Computed values

Calculations on tetragonal GaMg3Ba2Ge4 in P-4m2 with r2SCAN yield an interband contribution to ε_2 at 0.5 eV of 14, an interband contribution to ε_2 at 0.75 eV of 11, an interband contribution to ε_2 at 1 eV of 11, an interband contribution to ε_2 at 1.25 eV of 11, an interband contribution to ε_2 at 1.5 eV of 10 and an interband contribution to ε_2 at 2 eV of 15.
With r2SCAN, we obtain for tetragonal Cu3Sr2As4 in P-4m2 an interband contribution to ε_2 at 3 eV of 12 and an interband contribution to ε_2 at 5 eV of 9.7.